Compound; Space group; Theory; Remark; Net magnetic moment [μB per formula unit]
MgMnO(PO4); C2/c; DFT-r2SCAN; -; 0.00
Mn5Ga3; P4/mmm; DFT-r2SCAN; -; 0.00
K3Co2Se3F; Amm2; r2SCAN+rVV10; the magnetic order is undecided; 0.00
PdIn; P213; DFT-r2SCAN; -; 0.00
LiBe2F5; C2; DFT-r2SCAN; -; 0.00
Pb3TiO6; R3; r2SCAN+rVV10; -; 0.00
TaAl5; P6322; rev-vdW-DF2; -; 0.00
FePt4Ni4; I4/mmm; DFT-PBEsol; -; 6.89
Sr2CuCrO3S; P4/nmm; DFT-r2SCAN; -; 0.00
Pd5Te2; C2/m; DFT-r2SCAN; -; 0.00
MnAl2O4 spinel; -; PBE0; in its own antiferromagnetic order; 0.00
AgFe3Se5; Cm; DFT-r2SCAN; -; 0.00
BaLaFe2O6; Fm-3m; DFT-r2SCAN; other calculations of this phase find no net moment; 8.38
CaGa2Ge2O8; P-1; r2SCAN+rVV10; -; 0.00
Heusler Co2MnGa; Fm-3m; SCAN; -; 4.27
LaAuAl4Ge2; R-3m; DFT-r2SCAN; -; 0.00
NiFe; R-3m; LAK; -; 3.61
MgPt2O4; P42/mmc; DFT-r2SCAN; -; 0.74
Pd3Bi; Pm-3m; DFT-r2SCAN; -; 0.00
SrCaTiO4; P4/nmm; DFT-r2SCAN; -; 0.00
La4CoPdN4; Cmmm; DFT-r2SCAN; another spin order may be lower; 1.67
MgHg3S4; P-43m; DFT-HSE06; -; 0.00
NiHg3; Cmme; DFT-r2SCAN; -; 0.00
SnO; Cmcm; r2SCAN+rVV10; -; 0.00